First-principles data

| Crystal | Symmetry | Theory | Result |
|---|---|---|---|
| GaInAsSb | No. 25 | DFT (LDA) | cell volume V 110.9 Å³; number of atoms in the cell 4 |
| Pr4PtP3 | Pm-3m | DFT-r2SCAN | cell volume V (Z = 1) 212.8 Å³ |
| V5Mo2 | I4/mmm | PET-OMAD-S (machine-learned potential) | cell volume V (Z = 2) 189.9 Å³ |
| TiNiLiO4 | No. 15 | r2SCAN+U | cell volume V 281.1 Å³; number of atoms in the cell 28 |
| Ru4Ac8O19 | No. 81 | DFT-PBEsol | cell volume V 491.7 Å³; number of atoms in the cell 31; volume per atom 15.86 Å³ |
| SmNi4Sn | F-43m | DFT-r2SCAN | cell volume V (24 atoms) 350.6 Å³ |
| Bi2SrBaCs2 | No. 115 | PET-OMAD-S (machine-learned potential) | cell volume V 305.0 Å³; number of atoms in the cell 6 |
| Pb3SnSe4 | C2/m | DFT-r2SCAN | cell volume V (Z = 2) 462.9 Å³ |